Simulation summary

| Compound | Symmetry | Case | Functional | Seebeck coefficient at 600 K and a carrier concentration of 1e+18 cm⁻³ [μV K⁻¹] | Seebeck coefficient at 600 K and a carrier concentration of 1e+19 cm⁻³ [μV K⁻¹] | Seebeck coefficient at 600 K and a carrier concentration of 1e+20 cm⁻³ [μV K⁻¹] | Seebeck coefficient at 600 K and a carrier concentration of 1e+21 cm⁻³ [μV K⁻¹] |
|---|---|---|---|---|---|---|---|
| CaGaGe | P63/mmc | holes | HSE06+SOC | -32 | -32 | -31 | -15 |
| BaYZn3GaO7 | P63mc | holes | HSE06+SOC | 800 | 602 | 403 | 204 |